Computed values

[r2SCAN] orthorhombic CdHgSeTe (Pmc21): cell volume = 257.7 Å³, number of formula units Z = 2, volume per atom = 32.21 Å³
[SevenNet-0+D3(BJ) (machine-learned potential)] orthorhombic MgCdO2 (Pmmn): unit cell volume (8 atoms) = 91.24 Å³
[PBE] tetragonal SrBaZr2O6 (P4/mmm) (remark: doubtful): cell volume V (10 atoms) = 147.6 Å³
[MS2] tetragonal TlInTe2 (I4/mcm): conventional cell volume (Z = 4) = 509.0 Å³, volume per atom = 31.81 Å³
[r²SCAN+D3(BJ)] monoclinic Te5Se3O16 (Pm): volume of the conventional unit cell = 369.1 Å³, number of formula units Z = 1
[PET-OMat-S (machine-learned potential)] orthorhombic Ag2SnS2Te (Imm2): cell volume = 334.6 Å³, number of formula units Z = 2
[PBEsol] Cu2ZnCl4 (P-42m): unit-cell volume (7 atoms) = 145.6 Å³, volume per atom = 20.80 Å³
[r2SCAN] monoclinic Ti8CoNi3 (C2/m) (remark: doubtful: a missing or small moment may come from starting with too little spin, or none): conventional cell volume = 344.4 Å³, number of formula units Z = 2, volume per atom = 14.35 Å³
[AM05] trigonal Ta2W2MoN5 (P3m1): cell volume (10 atoms) = 102.4 Å³, volume per atom = 10.24 Å³
[r2SCAN] orthorhombic Y2NiWO7 (Imma): volume of the conventional unit cell = 530.2 Å³, number of formula units Z = 4
[LAK] cubic Cu2MnIn (Fm-3m): volume of the unit cell (Z = 4) = 251.0 Å³
[PBEsol] orthorhombic Rh2Si (Pnma): unit cell volume = 155.4 Å³, number of atoms in the cell = 12
[HSEsol] trigonal BaCd2N2 (P-3m1): cell volume = 85.87 Å³, number of formula units Z = 1, volume per atom = 17.17 Å³
[r2SCAN] MgZnS2 (P63mc): unit cell volume = 154.6 Å³, number of atoms in the cell = 8, volume per atom = 19.32 Å³
[HISS] ZrGaNi6 (P4/mmm): unit cell volume (8 atoms) = 94.03 Å³
[MACE-MPA-0 (machine-learned potential)] SnSi2O6 (C222): volume of the conventional unit cell (Z = 2) = 296.8 Å³
[optPBE-vdW] tetragonal Sc2GaSi2 (P4/mbm): unit-cell volume (10 atoms) = 177.5 Å³, volume per atom = 17.75 Å³
[PBEsol] tetragonal PtPb3Se3Te (P4/mmm): volume of the unit cell = 208.9 Å³, number of formula units Z = 1
[rev-vdW-DF2] trigonal Pt3SSe5 (P3m1): unit cell volume = 187.0 Å³, number of formula units Z = 1
[PET-OMat-S (machine-learned potential)] trigonal Cd8S5Se2Te (P3m1): cell volume = 451.5 Å³, number of atoms in the cell = 16
[PET-OMat-S (machine-learned potential)] tetragonal Sc2Te (I4/mmm): conventional cell volume = 274.5 Å³, number of formula units Z = 4
[r2SCAN] orthorhombic RbLaF4 (Pnma): unit cell volume = 402.5 Å³, number of atoms in the cell = 24, volume per atom = 16.77 Å³
[rVV10] tetragonal CuSi2 (P4/mmm): unit cell volume = 43.68 Å³, number of formula units Z = 1, volume per atom = 14.56 Å³
[r²SCAN+rVV10] Tl4Tb3YS8 (R-3m): cell volume (hexagonal axes, Z = 3) = 1241 Å³
[PBE] trigonal Hg4Se3Te (P3m1): conventional cell volume (8 atoms) = 258.4 Å³
[r2SCAN] tetragonal YFeC (P42/mmc): unit-cell volume (6 atoms) = 95.82 Å³
[PBE] spinel MgIn2Se4: cell volume (56 atoms) = 1495 Å³
[GFN1-xTB (tight binding)] δ-TiN: volume of the unit cell (Z = 4) = 73.32 Å³
[SOGGA11] tetragonal Ag2ZnIn (I-4m2): unit cell volume (Z = 2) = 153.7 Å³
[rev-vdW-DF2] trigonal Ga2B2N3As (P3m1): cell volume V (Z = 1) = 102.1 Å³
[PBEsol] VFe2S4 (Cm): conventional cell volume = 184.4 Å³, number of atoms in the cell = 14
[WC] W (Im-3m): volume of the conventional unit cell (2 atoms) = 31.68 Å³